Calculated properties

formula & space group & method & unit cell volume [Å³] & number of atoms in the cell & volume per atom [Å³] \\
\hline
titanium iron beryllium silicide (TiFeBeSi) & F4̄3m, #216 & r²SCAN & 176.3 & 16 & 11.02 \\